With r2SCAN meta-GGA, we obtain for AlRhF6 (space group R-3, rhombohedral) a theoretical energy gap of 2.48 eV.